{"compound": "IrCuK2H6", "space_group": "#164", "method": "DFT-PBEsol", "unit-cell volume (10 atoms) [Å³]": 136.3, "volume per atom [Å³]": 13.63}
{"compound": "BaC2N2", "space_group": "#137", "method": "DFT (r2SCAN)", "cell volume V (Z = 2) [Å³]": 216.4}
{"compound": "SnSb2Te4", "space_group": "#166", "method": "DFT (LDA)", "unit cell volume (hexagonal axes, 21 atoms) [Å³]": 643.7}
{"compound": "HfZr3Co4Pt4In4", "space_group": "P-43m", "method": "DFT (r2SCAN)", "cell volume V (16 atoms) [Å³]": 271.7}
{"compound": "SnGa2Rh2", "space_group": "#164", "method": "DFT (r2SCAN)", "cell volume V (Z = 1) [Å³]": 84.59, "volume per atom [Å³]": 16.92}
{"compound": "Cr3Sc2O12", "space_group": "#198", "method": "DFT (r2SCAN)", "unit cell volume (68 atoms) [Å³]": 1180}
{"compound": "NaLiCuPO4", "space_group": "C2221", "method": "hybrid DFT (HSE06)", "unit cell volume [Å³]": 378.2, "number of atoms in the cell": 32}
{"compound": "Sn3InLu2O6", "space_group": "#12", "method": "DFT-PBEsol", "conventional cell volume (24 atoms) [Å³]": 389.5, "volume per atom [Å³]": 16.23}
{"compound": "Zr2NiSn", "space_group": "P21/m", "method": "hybrid DFT (HSE06)", "cell volume V (8 atoms) [Å³]": 159.1}
{"compound": "Bi3Sc3Cd3SeS2", "space_group": "#8", "method": "PET-OMat-S (machine-learned potential)", "volume of the unit cell [Å³]": 790.3, "number of atoms in the cell": 24}
{"compound": "PdNa2As2", "space_group": "#63", "method": "DFT-PBEsol", "unit cell volume [Å³]": 444.4, "number of atoms in the cell": 20, "volume per atom [Å³]": 22.22}
{"compound": "K2PdCl4", "space_group": "P4/mmm", "method": "DFT-PBEsol", "unit cell volume (7 atoms) [Å³]": 199.7}